Calculated properties

With r²SCAN, we obtain for Ba<sub>2</sub>HfTiO<sub>6</sub> (Fm-3m, No. 225) an E<sub>hull</sub> of 5 meV atom⁻¹, a cohesive energy (E<sub>coh</sub>) of 6.74 eV per atom, a density of 7.29 g/cm3 and a formation energy per atom including spin-orbit coupling of -3.526 eV per atom.
Calculations on Rb<sub>3</sub>TbEr<sub>2</sub>S<sub>6</sub> (C2/m, No. 12) with r2SCAN+rVV10 (remark: 4f levels left out) yield an E<sub>hull</sub> of 1 meV atom⁻¹ and a density of 4.90 g/cm3.
Calculations on NbVO<sub>4</sub> (I4<sub>1</sub>/a, No. 88) with r2SCAN+U yield an E<sub>hull</sub> of 86 meV atom⁻¹ and a density of 5.69 g/cm3.
With r2SCAN+rVV10, we obtain for RbPaCl<sub>14</sub> (P1, No. 1) an E<sub>hull</sub> of 127 meV atom⁻¹, a cohesive energy (E<sub>coh</sub>) of 2.75 eV per atom, a density of 2.91 g/cm3 and a formation energy per atom including spin-orbit coupling of -1.124 eV per atom.